DFT results

PdSnAs (space group P21/c) | r2SCAN+rVV10 | cell volume V (12 atoms): 242.3 Å³